crystal, symmetry, case, method, remark, result
interfacial Tl_Ge or Tl_Si defect in the Ge/Si(111) heterostructure, -, 1.95 x 10^14 cm^-2, HSE06, -, "site energy w.r.t. the main interface site (substitutional, bulk-like Si) 0.37 eV; total energy with the impurity replacing Ge in the first atomic layer of Ge minus that with it at the main interface site 0.06 eV; solute energy relative to the main interface site (Ge site, second atomic layer on the Ge side) 0.00 eV; site energy w.r.t. the main interface site (substitutional, bulk-like Ge) -0.06 eV"
Tl₂YPaSe₄, P2/m, -, r2SCAN+rVV10, -, N(E_F) with SOC 0.36 per eV per atom
Hf₂Se₃S, P-3m1, -, r2SCAN+rVV10, -, formation energy relative to the convex hull 3 meV/atom; cohesive energy (E_coh) 5.70 eV/atom; mass density 7.05 g/cm3; DFT+SOC formation energy -1.605 eV/atom
Ni₂RhSi₂, C2/m, -, r²SCAN, -, average Bader volume of Ni 11.2 Å³; average Bader volume of Rh 16.2 Å³; average Bader volume of Si 10.7 Å³
C2H8CoMoN2O4, P21/c, -, r2SCAN+rVV10, -, effective mass of holes in the b direction 8.2 m₀; hole effective mass along the c axis 14 m₀
CsInAl₂Cl₈, R-3, -, r2SCAN+rVV10, -, effective mass of electrons 0.74 m₀
RbSrTaO₄, P2₁/m, -, r²SCAN, -, formation energy relative to the convex hull 128 meV/atom; cohesive energy (E_coh) 5.98 eV/atom; mass density 4.66 g/cm3; DFT+SOC formation energy -2.858 eV/atom
Ba3(VO)2(PO4)4, P-1, "interstitial O, in equilibrium with the phases into which the crystal would decompose", r2SCAN with HSE06 band edges, -, defect formation energy at mid-gap 2.73 eV
CaAuIn₅, P4/mmm, -, r²SCAN, -, compression modulus 53 GPa
SrBiO₃, R-3c, electrons, HSE06+SOC, -, "Seebeck coefficient (1e+18 cm⁻³ doping, 600 K) 7 μV K⁻¹; Seebeck coefficient (1e+19 cm⁻³ doping, 600 K) 7 μV K⁻¹; Seebeck coefficient (1e+20 cm⁻³ doping, 600 K) 7 μV K⁻¹; Seebeck coefficient (1e+21 cm⁻³ doping, 600 K) 3 μV K⁻¹"
Li₃BP₂O₈, C2/c, (10-1) face, r²SCAN, -, surface formation energy 0.60 J m-2
Pd₃Pb₂Sb, Cmc2₁, -, r2SCAN+rVV10, -, mass density 11.19 g/cm3; decomposition energy (negative if stable) -10 meV/atom; cohesive energy (E_coh) 4.08 eV/atom; DOS at E_F 0.29 per eV per atom
La₂IrPd₃Ga₄, P-4m2, -, r²SCAN, -, compression modulus 115 GPa
AlGaSiO₅, Cmc2₁, -, rev-vdW-DF2, -, hole effective mass m_h* harmonically averaged over directions 1.996 m₀
Rb₂TeSe₄, C2/m, -, r2SCAN+rVV10 and r2SCAN, -, electron–LO-phonon coupling constant α_e 1.80; electron polaron binding energy 32 meV; effective mass of the electron polaron 0.90 m₀; effective LO phonon energy ħω_LO 17 meV
NiCoS₄, P2/m, -, r2SCAN+rVV10, -, Fermi-level DOS projected onto Ni 3d orbitals (per eV per Ni atom) 0.15; Fermi-level DOS projected onto Co 3d orbitals (per eV per Co atom) 0.38; Fermi-level DOS projected onto S 3p orbitals (per eV per S atom) 0.24
La₄Cu₃Ag, Pmm2, -, r²SCAN, -, electric field gradient V_zz at Ag -8.88 ×10²¹ V/m²; EFG asymmetry parameter η at the Ag site 0.61
C12H11BrO4, P-1, -, r2SCAN+rVV10, -, shear modulus G 5.6 GPa; modulus of elasticity 14.7 GPa; Poisson's ratio σ 0.32; mass density 1.85 g/cm3; hydrostatic bulk modulus 12.6 GPa; universal anisotropy factor A_U 6.1
C₆H₄BrNO, P2₁/c, -, r2SCAN+rVV10, -, elastic constant C11 38.2 GPa; elastic constant C12 7.8 GPa; elastic constant C13 6.9 GPa; elastic constant C22 35.4 GPa; elastic constant C23 1.1 GPa; elastic constant C33 17.9 GPa
copper(II) hexafluoroarsenate (Cu(AsF₆)₂), P-1, -, r2SCAN+rVV10, -, elastic constant C11 41.6 GPa; elastic constant C12 18.2 GPa; elastic constant C13 14.9 GPa; elastic constant C22 91.9 GPa; elastic constant C23 15.5 GPa; elastic constant C33 42.3 GPa
TaNbW₂Co₈, P3m1, -, GGA-PBEsol, -, min. optical phonon freq. at Γ (imag. as negative) 49.64 cm^-1
Cu₂CrSe₄, P-42m, -, r2SCAN+rVV10 and r2SCAN, signs depend on the cell's orientation, piezoelectric coefficient d14 11.3 pC/N; piezoelectric coefficient d36 13.1 pC/N
Ba₂PdPt₃, R-3m, -, r²SCAN, -, average Bader volume of Ba 21.9 Å³; average Bader volume of Pd 19.0 Å³; average Bader volume of Pt 21.6 Å³
Y₄Rh₇Sb₆, Im-3m, -, r²SCAN, -, N(E_F) with SOC 0.47 per eV per atom